- Ag3Pt2Cu3 [C2/m]: vdW-DF2 (remark: doubtful: it includes the strain energy of another functional's geometry) energy of mixing from Pt5Cu3 and Ag5Cu3 in the R-3m structure 7.065 meV/atom